DFT results

compound & space group & method & result & experiment \\
\hline
La3NiGeS7 & P1 & r²SCAN & energy above the hull (EAH) 15 meV per atom; crystal binding energy relative to isolated atoms 5.18 eV/atom; volumetric mass density 4.67 g/cm^3 & - \\
PdAg$_2$Cs$_3$F$_9$ & #164 & r²SCAN & energy above the hull (EAH) 0.0 meV per atom; crystal binding energy relative to isolated atoms 3.45 eV/atom; volumetric mass density 5.66 g/cm^3 & - \\
Mo$_3$InLiO$_8$ & #156 & r²SCAN & energy above the hull (EAH) 0.0 meV per atom; crystal binding energy relative to isolated atoms 5.48 eV/atom; volumetric mass density 6.24 g/cm^3 & - \\
Mo$_3$Bi$_2$O$_{12}$ & #15 & r²SCAN & energy above the hull (EAH) 0.0 meV per atom; crystal binding energy relative to isolated atoms 5.18 eV/atom; volumetric mass density 6.08 g/cm^3; formation energy with SOC -1.845 eV/atom & Mo3Bi2O12 (monoclinic, P21/c): density = 5.95 g/cm³ (298 K) \\
TiCdSiO$_5$ & #15 & r²SCAN & energy above the hull (EAH) 7 meV per atom; crystal binding energy relative to isolated atoms 5.80 eV/atom; volumetric mass density 4.88 g/cm^3 & - \\
AgSeCl$_5$ & #15 & r²SCAN+rVV10 & energy above the hull (EAH) 66 meV per atom; crystal binding energy relative to isolated atoms 2.28 eV/atom; volumetric mass density 3.27 g/cm^3 & - \\
TiFeO$_3$ & #63 & r²SCAN+U & energy above the hull (EAH) 76 meV per atom; volumetric mass density 3.40 g/cm^3 & TiFeO3 (ilmenite, R-3): density = 4.7 g/cm³ (specific gravity) \\
C$_7$H$_2$NBr$_2$Cl & #11 & r²SCAN+rVV10 & energy above the hull (EAH) 309 meV per atom; crystal binding energy relative to isolated atoms 5.08 eV/atom; volumetric mass density 2.45 g/cm^3 & - \\
Li4AuI5 & R3m & r²SCAN+rVV10 & energy above the hull (EAH) 49 meV per atom; crystal binding energy relative to isolated atoms 2.81 eV/atom; volumetric mass density 4.42 g/cm^3; formation energy with SOC -1.032 eV/atom & - \\
UBi$_2$Tl$_2$S$_6$ & #12 & r²SCAN+rVV10 & energy above the hull (EAH) 28 meV per atom; crystal binding energy relative to isolated atoms 3.94 eV/atom; volumetric mass density 6.60 g/cm^3; formation energy with SOC -0.735 eV/atom & - \\
V3Mo(PO4)6 & P1 & r²SCAN+U & energy above the hull (EAH) 29 meV per atom; volumetric mass density 3.11 g/cm^3 & - \\
SrCrAs$_2$O$_8$ & #12 & r²SCAN+U & energy above the hull (EAH) 50 meV per atom; volumetric mass density 4.36 g/cm^3 & - \\
Ag2FeScO4 & P-3m1 & r²SCAN+U & energy above the hull (EAH) 13 meV per atom; volumetric mass density 6.01 g/cm^3 & - \\
CdTl$_2$F$_8$ & #12 & r²SCAN & energy above the hull (EAH) 33 meV per atom; crystal binding energy relative to isolated atoms 3.22 eV/atom; volumetric mass density 6.71 g/cm^3; formation energy with SOC -2.080 eV/atom & - \\
BiRbSeS & #160 & r²SCAN+rVV10 & energy above the hull (EAH) 22 meV per atom; crystal binding energy relative to isolated atoms 3.19 eV/atom; volumetric mass density 5.60 g/cm^3; formation energy with SOC -0.822 eV/atom & - \\
KRbSiSe$_3$ & #12 & r²SCAN+rVV10 & energy above the hull (EAH) 0.0 meV per atom; crystal binding energy relative to isolated atoms 3.59 eV/atom; volumetric mass density 3.44 g/cm^3 & - \\
Ca$_2$O$_2$Br$_2$ & #12 & r²SCAN+rVV10 & energy above the hull (EAH) 33 meV per atom; crystal binding energy relative to isolated atoms 4.42 eV/atom; volumetric mass density 3.52 g/cm^3 & - \\
GaGeAsSe & #156 & r²SCAN+rVV10 & energy above the hull (EAH) 29 meV per atom; crystal binding energy relative to isolated atoms 3.57 eV/atom; volumetric mass density 5.03 g/cm^3 & - \\
Fe$_2$PbF$_8$ & #121 & r²SCAN+U & energy above the hull (EAH) 30 meV per atom; volumetric mass density 5.27 g/cm^3; formation energy with SOC -2.565 eV/atom & - \\
Rb3CrS3 & P-1 & r²SCAN+rVV10 & energy above the hull (EAH) 22 meV per atom; crystal binding energy relative to isolated atoms 3.42 eV/atom; volumetric mass density 3.22 g/cm^3 & - \\
NaRuP$_2$O$_8$ & #148 & r²SCAN & energy above the hull (EAH) 53 meV per atom; crystal binding energy relative to isolated atoms 4.99 eV/atom; volumetric mass density 3.43 g/cm^3 & - \\
La3FeWO6S3 & P63/m & r²SCAN & energy above the hull (EAH) 0.0 meV per atom; crystal binding energy relative to isolated atoms 6.30 eV/atom; volumetric mass density 6.55 g/cm^3; formation energy with SOC -2.697 eV/atom & - \\
CsTcS$_2$O$_8$ & #147 & r²SCAN & energy above the hull (EAH) 21 meV per atom; crystal binding energy relative to isolated atoms 4.55 eV/atom; volumetric mass density 3.79 g/cm^3 & - \\
TlCaIO6 & P-31c & r²SCAN & energy above the hull (EAH) 8 meV per atom; crystal binding energy relative to isolated atoms 3.69 eV/atom; volumetric mass density 6.17 g/cm^3; formation energy with SOC -1.172 eV/atom & - \\
Ti$_3$O$_3$N$_2$ & #8 & r²SCAN & energy above the hull (EAH) 10 meV per atom; crystal binding energy relative to isolated atoms 6.63 eV/atom; volumetric mass density 4.00 g/cm^3 & - \\
CrBiGeO$_5$ & #2 & r²SCAN+U & energy above the hull (EAH) 33 meV per atom; volumetric mass density 7.07 g/cm^3; formation energy with SOC -1.835 eV/atom & - \\
C15H16N2O3 & P-1 & r²SCAN+rVV10 & energy above the hull (EAH) 163 meV per atom; crystal binding energy relative to isolated atoms 4.98 eV/atom; volumetric mass density 1.39 g/cm^3 & - \\
NiBiRbCl$_6$ & #149 & r²SCAN+U+rVV10 & energy above the hull (EAH) 47 meV per atom; volumetric mass density 3.43 g/cm^3; formation energy with SOC -1.296 eV/atom & - \\
ordered Mg$_{0.25}$Cd$_{0.75}$Te & #215 & r²SCAN+rVV10 & energy above the hull (EAH) 2 meV per atom; crystal binding energy relative to isolated atoms 2.62 eV/atom; volumetric mass density 5.28 g/cm^3; formation energy with SOC -0.634 eV/atom & - \\
FeTlFr$_2$F$_6$ & #225 & r²SCAN+U & energy above the hull (EAH) 0.0 meV per atom; volumetric mass density 6.76 g/cm^3; formation energy with SOC -2.678 eV/atom & - \\
Mn$_2$LaGeN & #63 & r²SCAN & energy above the hull (EAH) 0.0 meV per atom; crystal binding energy relative to isolated atoms 4.70 eV/atom; volumetric mass density 6.69 g/cm^3 & - \\
YCrS3 & Pnma & r²SCAN & energy above the hull (EAH) 32 meV per atom; crystal binding energy relative to isolated atoms 4.99 eV/atom; volumetric mass density 4.33 g/cm^3 & - \\